Computed values

Zr4TaC5 (I4/m)
functional: PBEsol
volume of the unit cell (20 atoms): 246.0 Å³
volume per atom: 12.30 Å³